Calculated properties

Q: What does rVV10 give for HfWSe2Te2 (space group P3m1)?
A: The lowest q = 0 optical phonon frequency ν_opt (minus sign if imaginary) is 17.00 1/cm.

Q: What does DFT-PBEsol give for orthorhombic InAlBAs3 (space group Pmn2_1)?
A: The lowest q = 0 optical phonon frequency ν_opt (minus sign if imaginary) is 44.25 1/cm, the κl,avg (300 K) is 13.44 W/(m K) and the average lattice thermal conductivity of the isotopically pure crystal at 300 K is 13.52 W/(m K).

Task: estimate the DFT-PBEsol result for herzenbergite (SnS) (ε_biax = +1.5% in the (001) plane).
Answer: lowest q = 0 optical phonon frequency ν_opt (minus sign if imaginary) 34.41 1/cm

Q: What does MACE-MPA-0 (machine-learned potential) give for orthorhombic HgMn3STe3 (space group Amm2) (remark: not the ground state)?
A: The lowest q = 0 optical phonon frequency ν_opt (minus sign if imaginary) is 20.27 1/cm.

Q: What does DFT (r2SCAN) give for Sn2Si7C (space group R3m) (+0.75% biaxial strain in the (0001) plane)?
A: The lowest q = 0 optical phonon frequency ν_opt (minus sign if imaginary) is 53.39 1/cm.

Task: estimate the DFT-PBEsol result for tetragonal Hf5Ru4In (space group P4/mmm).
Answer: lowest q = 0 optical phonon frequency ν_opt (minus sign if imaginary) 44.02 1/cm

Task: estimate the HSE03 result for cubic ZrAuCuIn (space group F-43m).
Answer: lowest q = 0 optical phonon frequency ν_opt (minus sign if imaginary) 103.7 1/cm

Task: estimate the r²SCAN+D3(BJ) result for orthorhombic PF3 (space group Ama2) (at p = 1.5 GPa).
Answer: lowest q = 0 optical phonon frequency ν_opt (minus sign if imaginary) 57.39 1/cm

Task: estimate the hybrid DFT (HSE06) result for orthorhombic CuAl (space group Pnma) (with the lattice vectors of AuAl).
Answer: lowest q = 0 optical phonon frequency ν_opt (minus sign if imaginary) 45.17 1/cm

Q: What does DFT (r2SCAN) give for rhombohedral Ta3Sb2 (space group R-3m) (with the lattice vectors of Sc3Sb2)?
A: The lowest q = 0 optical phonon frequency ν_opt (minus sign if imaginary) is -35.80 1/cm.

Task: estimate the MACE-MPA-0 (machine-learned potential) result for hexagonal W2GaC (space group P6_3/mmc) (at p = 6 GPa).
Answer: lowest q = 0 optical phonon frequency ν_opt (minus sign if imaginary) 58.26 1/cm

Q: What does GFN1-xTB (tight binding) give for tetragonal ordered PbS0.25Se0.5Te0.25 (space group P4/mmm) (ε_biax = -1% in the (001) plane)?
A: The lowest q = 0 optical phonon frequency ν_opt (minus sign if imaginary) is -115.0 1/cm.